- CoMnNbTi in #216: r²SCAN formation energy relative to the convex hull 75 meV atom⁻¹, E_coh 4.92 eV/atom, density of states at the Fermi energy 0.53 per eV per atom, bare electronic specific heat coefficient γ 4.96 mJ/(mol K²), crystal density 7.69 g/cm3
- La2Co in C2/m: r2SCAN+rVV10 formation energy relative to the convex hull 60 meV atom⁻¹, E_coh 4.47 eV/atom, density of states at the Fermi energy 0.62 per eV per atom, bare electronic specific heat coefficient γ 4.35 mJ/(mol K²), crystal density 6.72 g/cm3